Calculated properties

Sn2Sr in P-3m1
functional: HSE06 hybrid DFT
DOS near EF (about ±0.2 eV): 0.073 states/eV per atom

CrMnAl2 in P4/mmm
functional: PBEsol+SOC
DOS near EF (about ±0.2 eV): 0.901 states/eV per atom
largest atomic spin magnetic moment: 2.324 μ_B
magnitude of the largest atomic orbital magnetic moment: 0.024 μ_B

AlPtZr in P-62m
functional: rev-vdW-DF2
remark: doubtful: the average over energy may be far from the value at the Fermi level itself, and can even change the other way
DOS near EF (about ±0.2 eV): 0.647 states/eV per atom

MoWTaAg in Pmmm
functional: rSCAN
DOS near EF (about ±0.2 eV): 0.750 states/eV per atom
avg. Fermi velocity vF: 4.234 10⁵ m/s

Cu5U in F-43m
functional: r2SCAN meta-GGA
DOS near EF (about ±0.2 eV): 1.523 states/eV per atom

MoTi3Ge2 in P4/mmm
functional: r2SCAN meta-GGA
DOS near EF (about ±0.2 eV): 0.623 states/eV per atom
direction-averaged ωp: 3.478 eV
ħω_p,ab: 2.946 eV
bare c-axis plasma frequency ωp,c: 4.351 eV
direction-averaged resistivity scaling figure of merit (ρ0λ): 15.72 10⁻¹⁶ Ω m²
ρλ perpendicular to the c-axis: 19.65 10⁻¹⁶ Ω m²

Ga2Ir2Cd in P4/mbm
functional: optB88-vdW
DOS near EF (about ±0.2 eV): 0.266 states/eV per atom

(010)-oriented AgPt5Ca6 surface in Cmmm, d_slab = 22.0 Å
functional: DFT (PBEsol)
remark: doubtful: the k-mesh, or the interpolation on it, may be too coarse
DOS near EF (about ±0.2 eV): 0.203 states/eV per atom

AlInSr6 in I4/mmm
functional: TM
DOS near EF (about ±0.2 eV): 0.991 states/eV per atom

Pb2Ge3C in Imm2
functional: r2SCAN meta-GGA
DOS near EF (about ±0.2 eV): 0.338 states/eV per atom

Rh4Cr in I4/m
functional: WC
DOS near EF (about ±0.2 eV): 1.121 states/eV per atom
spin polarisation in the vicinity of the Fermi level: 16.58 %
largest atomic spin magnetic moment: 1.839 μ_B

Al4RhMo3 in Cmmm
functional: SCAN
DOS near EF (about ±0.2 eV): 0.545 states/eV per atom

La4AuAg2In in R-3m
functional: BEEF-vdW
DOS near EF (about ±0.2 eV): 1.069 states/eV per atom

YPdP in P63/mmc, on the lattice of LaPdP
functional: MN12-SX
DOS near EF (about ±0.2 eV): 0.238 states/eV per atom

Rh3W in Pm-3m
functional: DFT-LDA
DOS near EF (about ±0.2 eV): 0.726 states/eV per atom
avg. Fermi velocity vF: 4.020 10⁵ m/s

B19 PtV, [010] axis strained uniaxially by +1.6%
functional: r²SCAN+SOC
DOS near EF (about ±0.2 eV): 0.967 states/eV per atom
avg. Fermi velocity vF: 3.063 10⁵ m/s
strain energy Es: 5.057 meV/atom
uniaxial stress σ (positive in tension): 7.147 GPa

IrNiBaSi2 in I-4m2
functional: DFT-LDA
DOS near EF (about ±0.2 eV): 0.575 states/eV per atom

Pt2Cr in Immm
functional: DFT (PBEsol)
remark: not the ground state; doubtful
DOS near EF (about ±0.2 eV): 0.840 states/eV per atom
avg. Fermi velocity vF: 3.722 10⁵ m/s
arithmetic mean of the Voigt and Reuss shear moduli: 152.6 GPa
Hill-averaged Young's modulus: 390.3 GPa
Poisson's ratio from the Hill-averaged bulk and shear moduli: 0.279
polycrystalline longitudinal elastic wave velocity vl: 5.285 km s⁻¹

NiBa4 in Pm-3m
functional: HSE06 hybrid DFT
DOS near EF (about ±0.2 eV): 0.740 states/eV per atom
arithmetic mean of the Voigt and Reuss shear moduli: 8.31 GPa
Hill-averaged Young's modulus: 20.57 GPa
c11: 21.79 GPa
c12: 8.66 GPa
c44: 9.74 GPa

TaMo2TiSi4 in Pmm2, [010] axis strained uniaxially by +1.5%
functional: LAK
DOS near EF (about ±0.2 eV): 0.417 states/eV per atom

TiHf2N in Cmmm
functional: LDA (VWN)
DOS near EF (about ±0.2 eV): 0.648 states/eV per atom
avg. Fermi velocity vF: 3.003 10⁵ m/s

Cr2Ir in Cmcm, +3% biaxial strain in the (001) plane
functional: mBEEF
remark: doubtful: the average over energy may be far from the value at the Fermi level itself, and can even change the other way
DOS near EF (about ±0.2 eV): 1.079 states/eV per atom

NiPdMn2Sb2 in R3m
functional: r2SCAN meta-GGA
DOS near EF (about ±0.2 eV): 0.292 states/eV per atom
spin polarisation in the vicinity of the Fermi level: 43.46 %
largest atomic spin magnetic moment: 4.044 μ_B

Al2Cr, thin (001)-oriented layer, around 12 angstroms thick, outermost aluminum swapped out for magnesium
functional: DFT (PBEsol)
DOS near EF (about ±0.2 eV): 0.664 states/eV per atom
spin polarisation in the vicinity of the Fermi level: 14.23 %
largest atomic spin magnetic moment: 2.917 μ_B